{"compound": "Cu2ScGaO4", "space_group": "P-3m1", "system": "electrons", "method": "HSE06 with spin–orbit coupling", "highest power factor over relaxation time (300 K) [×10¹⁰ W/(m K² s)]": 2.9, "highest power factor over relaxation time (600 K) [×10¹⁰ W/(m K² s)]": 7.8, "highest power factor over relaxation time (900 K) [×10¹⁰ W/(m K² s)]": 13}
{"compound": "BaSrZr₂O₆", "space_group": "Cmmm", "system": "CB electrons", "method": "HSE06 with spin–orbit coupling", "highest power factor over relaxation time (with a coefficient of at least 100 microvolt per K, 300 K) [×10¹⁰ W/(m K² s)]": 7.5, "highest power factor over relaxation time (with a coefficient of at least 100 microvolt per K, 600 K) [×10¹⁰ W/(m K² s)]": 28}
{"compound": "Ag₂MgSnTe₄", "space_group": "I-42m", "system": "p-type carriers", "method": "r2SCAN with spin–orbit coupling", "remark": "The undoped crystal's own electrons and holes change the coefficient by 10 μV/K or more up to 10¹⁹ per cm³ at 600 K and up to 10¹⁹ at 900 K, and the second set's often at heavier doping and lower temperature too. Those values, of which some even have their sign reversed, hang on the gap, and on giving electrons and holes the same relaxation time. r2SCAN usually makes a gap too narrow. HSE06 gives these bands a gap of 0.64 eV", "highest power factor over relaxation time (with a coefficient of at least 100 microvolt per K, 300 K) [×10¹⁰ W/(m K² s)]": 5.6, "highest power factor over relaxation time (with a coefficient of at least 100 microvolt per K, 600 K) [×10¹⁰ W/(m K² s)]": 20}
{"compound": "BaBi₄O₆Br₂", "space_group": "I4/mmm", "system": "CB electrons", "method": "HSE06 with spin–orbit coupling", "highest power factor over relaxation time (300 K) [×10¹⁰ W/(m K² s)]": 2.9, "highest power factor over relaxation time (600 K) [×10¹⁰ W/(m K² s)]": 7.0, "highest power factor over relaxation time (900 K) [×10¹⁰ W/(m K² s)]": 11}
{"compound": "CuMg2AlSe4", "space_group": "I-42m", "system": "electrons", "method": "r2SCAN with spin–orbit coupling", "highest power factor over relaxation time (with a coefficient of at least 100 microvolt per K, 900 K) [×10¹⁰ W/(m K² s)]": 8.7}
{"compound": "stillwellite-type BaBPO₅", "system": "CB electrons", "method": "r2SCAN with spin–orbit coupling", "highest power factor over relaxation time (300 K) [×10¹⁰ W/(m K² s)]": 2.9, "highest power factor over relaxation time (600 K) [×10¹⁰ W/(m K² s)]": 7.9, "highest power factor over relaxation time (900 K) [×10¹⁰ W/(m K² s)]": 13}
{"compound": "B₆P", "space_group": "R-3m", "system": "p-type carriers", "method": "HSE06 with spin–orbit coupling", "highest power factor over relaxation time (with a coefficient of at least 100 microvolt per K, 300 K) [×10¹⁰ W/(m K² s)]": 22}
{"compound": "CuScZrS₄", "space_group": "Imma", "system": "p-type carriers", "method": "r2SCAN with spin–orbit coupling", "remark": "The undoped crystal's own electrons and holes change the coefficient by 10 μV/K or more up to 10¹⁹ per cm³ at 300 K, up to 10²⁰ at 600 K and up to 10²⁰ at 900 K, and the second set's often at heavier doping and lower temperature too. Those values, of which some even have their sign reversed, hang on the gap, and on giving electrons and holes the same relaxation time. r2SCAN usually makes a gap too narrow. HSE06 gives these bands a gap of 0.74 eV", "highest power factor over relaxation time (300 K) [×10¹⁰ W/(m K² s)]": 11, "highest power factor over relaxation time (600 K) [×10¹⁰ W/(m K² s)]": 29, "highest power factor over relaxation time (900 K) [×10¹⁰ W/(m K² s)]": 44}
{"compound": "Ba₂ScO₃F", "space_group": "I4mm", "system": "p-type carriers", "method": "HSE06 with spin–orbit coupling", "highest power factor over relaxation time (300 K) [×10¹⁰ W/(m K² s)]": 9.0, "highest power factor over relaxation time (600 K) [×10¹⁰ W/(m K² s)]": 23, "highest power factor over relaxation time (900 K) [×10¹⁰ W/(m K² s)]": 34}
{"compound": "monoclinic PrNbO₄", "system": "p-type carriers", "method": "r2SCAN with spin–orbit coupling", "highest power factor over relaxation time (300 K) [×10¹⁰ W/(m K² s)]": 14, "highest power factor over relaxation time (600 K) [×10¹⁰ W/(m K² s)]": 26, "highest power factor over relaxation time (900 K) [×10¹⁰ W/(m K² s)]": 31}
{"compound": "Ca₂Bi₂O₅", "space_group": "P-1", "system": "p-type carriers", "method": "DFT-HSE06", "highest power factor over relaxation time (300 K) [×10¹⁰ W/(m K² s)]": 5.7, "highest power factor over relaxation time (600 K) [×10¹⁰ W/(m K² s)]": 6.7, "highest power factor over relaxation time (900 K) [×10¹⁰ W/(m K² s)]": 6.3}
{"compound": "LaBiF6", "space_group": "Amm2", "system": "holes", "method": "r2SCAN with spin–orbit coupling", "highest power factor over relaxation time (300 K) [×10¹⁰ W/(m K² s)]": 21, "highest power factor over relaxation time (600 K) [×10¹⁰ W/(m K² s)]": 35, "highest power factor over relaxation time (900 K) [×10¹⁰ W/(m K² s)]": 39}
{"compound": "SrSnS₂", "space_group": "Cm", "system": "CB electrons", "method": "HSE06 with spin–orbit coupling", "highest power factor over relaxation time (300 K) [×10¹⁰ W/(m K² s)]": 5.3, "highest power factor over relaxation time (600 K) [×10¹⁰ W/(m K² s)]": 14, "highest power factor over relaxation time (900 K) [×10¹⁰ W/(m K² s)]": 27}
{"compound": "Lu₂ZnO₄", "space_group": "C2/m", "system": "CB electrons", "method": "HSE06 with spin–orbit coupling", "highest power factor over relaxation time (300 K) [×10¹⁰ W/(m K² s)]": 2.9, "highest power factor over relaxation time (600 K) [×10¹⁰ W/(m K² s)]": 7.8, "highest power factor over relaxation time (900 K) [×10¹⁰ W/(m K² s)]": 14}
{"compound": "GaO", "space_group": "P41212", "system": "electrons", "method": "HSE06 with spin–orbit coupling", "highest power factor over relaxation time (300 K) [×10¹⁰ W/(m K² s)]": 18, "highest power factor over relaxation time (600 K) [×10¹⁰ W/(m K² s)]": 43, "highest power factor over relaxation time (900 K) [×10¹⁰ W/(m K² s)]": 58}
{"compound": "Ca₃AsBr₃", "space_group": "Pm-3m", "system": "p-type carriers", "method": "HSE06 with spin–orbit coupling", "highest power factor over relaxation time (300 K) [×10¹⁰ W/(m K² s)]": 5.1, "highest power factor over relaxation time (600 K) [×10¹⁰ W/(m K² s)]": 17, "highest power factor over relaxation time (900 K) [×10¹⁰ W/(m K² s)]": 33}